Calculated properties

Np₂MnRb₂Te₆ [#12] was studied in r²SCAN+rVV10, where its Mn 3d partial density of states at the Fermi level per eV per Mn atom equals 0.36, its Np 6d partial density of states at the Fermi level per eV per Np atom equals 0.14, its Np 5f partial density of states at the Fermi level per eV per Np atom equals 1.16, its Te 5s partial density of states at the Fermi level per eV per Te atom equals 0.009 and its Te 5p partial density of states at the Fermi level per eV per Te atom equals 0.57.
Within r²SCAN, Y5Ni2Ge [I4/mcm] is found to have an Y 4d partial density of states at the Fermi level per eV per Y atom of 0.97, a Ni 3d partial density of states at the Fermi level per eV per Ni atom of 0.34, a Ge 4s partial density of states at the Fermi level per eV per Ge atom of 0.020 and a Ge 4p partial density of states at the Fermi level per eV per Ge atom of 0.25.
Pt₄Y₃Ge₄ [#71] was studied in r²SCAN, where its Y 4d partial density of states at the Fermi level per eV per Y atom equals 0.46, its Pt 5d partial density of states at the Fermi level per eV per Pt atom equals 0.24, its Ge 4s partial density of states at the Fermi level per eV per Ge atom equals 0.015 and its Ge 4p partial density of states at the Fermi level per eV per Ge atom equals 0.28.
Al₃In₄MgSr₂ [#115] was studied in r²SCAN, where its Sr 4d partial density of states at the Fermi level per eV per Sr atom equals 0.20, its In 5s partial density of states at the Fermi level per eV per In atom equals 0.050, its In 5p partial density of states at the Fermi level per eV per In atom equals 0.24 and its Al 3p partial density of states at the Fermi level per eV per Al atom equals 0.14.
Within r²SCAN, AlY₂Si₂ [#127] is found to have an Y 4d partial density of states at the Fermi level per eV per Y atom of 0.40, an Al 3p partial density of states at the Fermi level per eV per Al atom of 0.096 and a Si 3p partial density of states at the Fermi level per eV per Si atom of 0.15.
Within r²SCAN, Y₃Ca₅S₈ [#166] is found to have a Ca 3d partial density of states at the Fermi level per eV per Ca atom of 0.27, an Y 4d partial density of states at the Fermi level per eV per Y atom of 0.92 and a S 3p partial density of states at the Fermi level per eV per S atom of 0.050.
Zn₄Fe₃ [#176] was studied in r²SCAN, where its Fe 3d partial density of states at the Fermi level per eV per Fe atom equals 0.47 and its Zn 3d partial density of states at the Fermi level per eV per Zn atom equals 0.008.
Within r²SCAN, AuCu₂La₃ [#164] is found to have a La 5d partial density of states at the Fermi level per eV per La atom of 0.90, a La 4f partial density of states at the Fermi level per eV per La atom of 0.13, a Cu 3d partial density of states at the Fermi level per eV per Cu atom of 0.12 and an Au 5d partial density of states at the Fermi level per eV per Au atom of 0.091.
Within r²SCAN, Rh₃SrSi₂ [#191] is found to have a Sr 4d partial density of states at the Fermi level per eV per Sr atom of 0.13, a Rh 4d partial density of states at the Fermi level per eV per Rh atom of 0.32 and a Si 3p partial density of states at the Fermi level per eV per Si atom of 0.23.
Within r²SCAN, GaFeSc₄ [#2] is found to have a Sc 3d partial density of states at the Fermi level per eV per Sc atom of 0.52, a Fe 3d partial density of states at the Fermi level per eV per Fe atom of 0.50, a Ga 4s partial density of states at the Fermi level per eV per Ga atom of 0.015 and a Ga 4p partial density of states at the Fermi level per eV per Ga atom of 0.27.
KNiFe2Cl8 [C2/m] was studied in r²SCAN+U+rVV10, where its Ni 3d partial density of states at the Fermi level per eV per Ni atom equals 0.030, its Fe 3d partial density of states at the Fermi level per eV per Fe atom equals 2.82 and its Cl 3p partial density of states at the Fermi level per eV per Cl atom equals 0.20.
Ni₈TiSc₃ [#160] was studied in r²SCAN, where its Sc 3d partial density of states at the Fermi level per eV per Sc atom equals 0.61, its Ti 3d partial density of states at the Fermi level per eV per Ti atom equals 1.18 and its Ni 3d partial density of states at the Fermi level per eV per Ni atom equals 0.58.
Within r²SCAN, Sc4IrBi2 [I4/mcm] is found to have a Sc 3d partial density of states at the Fermi level per eV per Sc atom of 0.36, an Ir 5d partial density of states at the Fermi level per eV per Ir atom of 0.054, a Bi 6s partial density of states at the Fermi level per eV per Bi atom of 0.003 and a Bi 6p partial density of states at the Fermi level per eV per Bi atom of 0.20.
PdNi₃Ti₂HfAs₄ [#6] was studied in r²SCAN, where its Hf 5d partial density of states at the Fermi level per eV per Hf atom equals 0.19, its Ti 3d partial density of states at the Fermi level per eV per Ti atom equals 0.44, its Ni 3d partial density of states at the Fermi level per eV per Ni atom equals 0.17, its Pd 4d partial density of states at the Fermi level per eV per Pd atom equals 0.060, its As 4s partial density of states at the Fermi level per eV per As atom equals 0.004 and its As 4p partial density of states at the Fermi level per eV per As atom equals 0.062.
Within r²SCAN, ScHf3Zr3N8 [R-3m] is found to have a Sc 3d partial density of states at the Fermi level per eV per Sc atom of 0.037, a Hf 5d partial density of states at the Fermi level per eV per Hf atom of 0.17, a Zr 4d partial density of states at the Fermi level per eV per Zr atom of 0.27 and a N 2p partial density of states at the Fermi level per eV per N atom of 0.056.
Zr3Zn4 [I4/mmm] was studied in r²SCAN, where its Zr 4d partial density of states at the Fermi level per eV per Zr atom equals 1.00 and its Zn 3d partial density of states at the Fermi level per eV per Zn atom equals 0.009.